Calculated properties

WNiB2 (space group Pnma) by r2SCAN → unscreened Drude plasma frequency ħω_p 3.38 eV, smallest principal value of unscreened ħω_p 3.08 eV, plasmonic quality factor −ε1/ε2 at 633 nm 0.02, total solar absorptance of an opaque surface 44 %, luminous transmittance of a 10 nm thick film 25 %, width of the photon-energy range with hyperbolic dispersion 0.00 eV
NaCaPt2P2 (space group Pmc21) by r2SCAN → unscreened Drude plasma frequency ħω_p 2.69 eV, smallest principal value of unscreened ħω_p 2.33 eV, first (lowest) plasmon energy 16.92 eV, total solar absorptance of an opaque surface 61 %, width of the photon-energy range with hyperbolic dispersion 0.04 eV
MnFr₃H₆ (space group No. 225) by r2SCAN → unscreened Drude plasma frequency ħω_p 1.86 eV, first (lowest) plasmon energy 1.22 eV, width Δ(ħω) of the transparency band above the plasmon 2.28 eV, total solar absorptance of an opaque surface 76 %, luminous transmittance of a 10 nm thick film 94 %, avg. Im ε_inter for λ from 800 to 2500 nm 2.0
PdAgSe₄ (space group No. 10) by r2SCAN → unscreened Drude plasma frequency ħω_p 3.70 eV, smallest principal value of unscreened ħω_p 2.06 eV, first (lowest) plasmon energy 18.50 eV, plasmonic quality factor −ε1/ε2 at 633 nm 0.01, total solar absorptance of an opaque surface 44 %
Zn₃Rh₂Ca₃ (space group No. 63) by r2SCAN → unscreened Drude plasma frequency ħω_p 3.26 eV, smallest principal value of unscreened ħω_p 2.49 eV, first (lowest) plasmon energy 11.04 eV, plasmonic quality factor −ε1/ε2 at 633 nm 0.45, total solar absorptance of an opaque surface 39 %, luminous transmittance of a 10 nm thick film 32 %
Cu₃Pd₃Ti₂ (space group No. 155) by r2SCAN → unscreened Drude plasma frequency ħω_p 3.55 eV, smallest principal value of unscreened ħω_p 3.37 eV, first (lowest) plasmon energy 10.50 eV, total solar absorptance of an opaque surface 47 %, luminous transmittance of a 10 nm thick film 24 %, width of the photon-energy range with hyperbolic dispersion 0.00 eV
PtPdV₂ (space group No. 123) by r2SCAN → unscreened Drude plasma frequency ħω_p 4.61 eV, smallest principal value of unscreened ħω_p 4.19 eV, first (lowest) plasmon energy 11.46 eV, total solar absorptance of an opaque surface 38 %, luminous transmittance of a 10 nm thick film 14 %, width of the photon-energy range with hyperbolic dispersion 0.00 eV
Ag2CuAlTe4 (space group I-4) by r²SCAN+rVV10 → unscreened Drude plasma frequency ħω_p 3.16 eV, first (lowest) plasmon energy 1.88 eV, width Δ(ħω) of the transparency band above the plasmon 0.00 eV, total solar absorptance of an opaque surface 57 %, luminous transmittance of a 10 nm thick film 92 %, width of the photon-energy range with hyperbolic dispersion 0.00 eV
La₆CO₅ (space group No. 12) by r2SCAN → unscreened Drude plasma frequency ħω_p 5.01 eV, smallest principal value of unscreened ħω_p 4.81 eV, first (lowest) plasmon energy 12.64 eV, plasmonic quality factor −ε1/ε2 at 633 nm 0.42, total solar absorptance of an opaque surface 38 %, luminous transmittance of a 10 nm thick film 72 %
Sr3Zn4 (space group Immm) by r2SCAN → unscreened Drude plasma frequency ħω_p 4.06 eV, smallest principal value of unscreened ħω_p 3.37 eV, first (lowest) plasmon energy 10.04 eV, plasmonic quality factor −ε1/ε2 at 633 nm 1.3, total solar absorptance of an opaque surface 30 %, luminous transmittance of a 10 nm thick film 45 %
MoNiP2 (space group Pnma) by r2SCAN → unscreened Drude plasma frequency ħω_p 2.93 eV, smallest principal value of unscreened ħω_p 2.08 eV, first (lowest) plasmon energy 22.05 eV, total solar absorptance of an opaque surface 48 %, luminous transmittance of a 10 nm thick film 21 %, width of the photon-energy range with hyperbolic dispersion 0.00 eV
Ti₂S₃ (space group No. 163) by r2SCAN → unscreened Drude plasma frequency ħω_p 2.50 eV, smallest principal value of unscreened ħω_p 1.11 eV, first (lowest) plasmon energy 8.25 eV, total solar absorptance of an opaque surface 58 %, luminous transmittance of a 10 nm thick film 49 %, width of the photon-energy range with hyperbolic dispersion 0.00 eV
Zn₆PtMg₂ (space group No. 12) by r2SCAN → unscreened Drude plasma frequency ħω_p 5.59 eV, smallest principal value of unscreened ħω_p 4.67 eV, first (lowest) plasmon energy 12.35 eV, plasmonic quality factor −ε1/ε2 at 633 nm 0.57, total solar absorptance of an opaque surface 28 %, luminous transmittance of a 10 nm thick film 18 %
GdScGe (space group I4/mmm) by r2SCAN → unscreened Drude plasma frequency ħω_p 2.23 eV, smallest principal value of unscreened ħω_p 1.47 eV, first (lowest) plasmon energy 14.56 eV, total solar absorptance of an opaque surface 54 %, luminous transmittance of a 10 nm thick film 28 %, width of the photon-energy range with hyperbolic dispersion 0.00 eV
PtCrTa₆ (space group No. 139) by r2SCAN → unscreened Drude plasma frequency ħω_p 4.51 eV, smallest principal value of unscreened ħω_p 3.74 eV, first (lowest) plasmon energy 21.65 eV, plasmonic quality factor −ε1/ε2 at 633 nm 0.31, total solar absorptance of an opaque surface 35 %, luminous transmittance of a 10 nm thick film 21 %
Rb2Mg5Tl3 (space group I4/mmm) by r2SCAN → unscreened Drude plasma frequency ħω_p 3.77 eV, smallest principal value of unscreened ħω_p 1.79 eV, first (lowest) plasmon energy 8.95 eV, plasmonic quality factor −ε1/ε2 at 633 nm 0.23, total solar absorptance of an opaque surface 39 %, luminous transmittance of a 10 nm thick film 23 %
TiInBa₂O₆ (space group No. 225) by r2SCAN → unscreened Drude plasma frequency ħω_p 1.88 eV, first (lowest) plasmon energy 1.24 eV, width Δ(ħω) of the transparency band above the plasmon 2.81 eV, total solar absorptance of an opaque surface 79 %, luminous transmittance of a 10 nm thick film 95 %, avg. Im ε_inter for λ from 800 to 2500 nm 1.4
Sc₆GeTe₃S₂ (space group No. 12) by r2SCAN → unscreened Drude plasma frequency ħω_p 3.31 eV, smallest principal value of unscreened ħω_p 2.11 eV, first (lowest) plasmon energy 17.57 eV, total solar absorptance of an opaque surface 57 %, luminous transmittance of a 10 nm thick film 43 %, width of the photon-energy range with hyperbolic dispersion 0.47 eV
NbHf₂Ca₃N₆ (space group No. 12) by r2SCAN → unscreened Drude plasma frequency ħω_p 3.56 eV, smallest principal value of unscreened ħω_p 3.45 eV, first (lowest) plasmon energy 1.33 eV, width Δ(ħω) of the transparency band above the plasmon 0.96 eV, total solar absorptance of an opaque surface 64 %, luminous transmittance of a 10 nm thick film 78 %
GaInZr₄C₂ (space group No. 187) by r2SCAN → unscreened Drude plasma frequency ħω_p 3.83 eV, smallest principal value of unscreened ħω_p 1.54 eV, first (lowest) plasmon energy 14.72 eV, total solar absorptance of an opaque surface 49 %, luminous transmittance of a 10 nm thick film 26 %, width of the photon-energy range with hyperbolic dispersion 0.00 eV
Ir₃RhCa₂Si₄ (space group No. 115) by r2SCAN → unscreened Drude plasma frequency ħω_p 4.12 eV, smallest principal value of unscreened ħω_p 2.20 eV, first (lowest) plasmon energy 19.01 eV, plasmonic quality factor −ε1/ε2 at 633 nm 0.41, total solar absorptance of an opaque surface 39 %, luminous transmittance of a 10 nm thick film 32 %
Ga₄IrRh₂Ba (space group No. 166) by r2SCAN → unscreened Drude plasma frequency ħω_p 3.96 eV, smallest principal value of unscreened ħω_p 1.49 eV, first (lowest) plasmon energy 12.70 eV, total solar absorptance of an opaque surface 47 %, luminous transmittance of a 10 nm thick film 31 %, width of the photon-energy range with hyperbolic dispersion 0.00 eV
Mg6RhBi2 (space group Immm) by r²SCAN+rVV10 → unscreened Drude plasma frequency ħω_p 3.10 eV, smallest principal value of unscreened ħω_p 2.78 eV, first (lowest) plasmon energy 12.37 eV, total solar absorptance of an opaque surface 53 %, luminous transmittance of a 10 nm thick film 26 %, width of the photon-energy range with hyperbolic dispersion 0.00 eV
Ga₄Ir₃RuCa₂ (space group No. 115) by r2SCAN → unscreened Drude plasma frequency ħω_p 3.70 eV, smallest principal value of unscreened ħω_p 2.01 eV, first (lowest) plasmon energy 13.78 eV, plasmonic quality factor −ε1/ε2 at 633 nm 0.33, total solar absorptance of an opaque surface 37 %, luminous transmittance of a 10 nm thick film 23 %